Computed values

At the DFT-r2SCAN level, Hf4Ti2RhIr5Bi2Sb4 (space group P-4m2) shows an energy above the lowest-energy combination of other phases of 21 meV/atom and an E_coh per atom of 5.93 eV atom⁻¹. At the DFT-r2SCAN level, BaSr2Mn4Hg2As4 (space group Cmmm) (remark: with spin-orbit coupling) shows an energy above the lowest-energy combination of other phases of 47 meV/atom. According to r²SCAN+U, Fe12V5O26(PO4) (space group C2) has an energy above the lowest-energy combination of other phases of 45 meV/atom. According to DFT-r2SCAN, ScTaO4 (space group Cmmm) has an energy above the lowest-energy combination of other phases of 52 meV/atom. At the DFT-HSE06 level, the sodium thallium palladium selenide Na3TlPd10Se12 (space group Amm2) shows an energy above the lowest-energy combination of other phases of 20 meV/atom. At the DFT-r2SCAN level, the hafnium tin oxide HfSn6O8 (space group R-3) (remark: with spin-orbit coupling) shows an energy above the lowest-energy combination of other phases of 94 meV/atom. At the r²SCAN+rVV10 level, CsHf20HTe8 (space group Pmm2) (remark: with spin-orbit coupling) shows an energy above the lowest-energy combination of other phases of 51 meV/atom. At the r²SCAN+U level, the yttrium iron oxide YFe2O5 (space group P21/c) shows an energy above the lowest-energy combination of other phases of 30 meV/atom.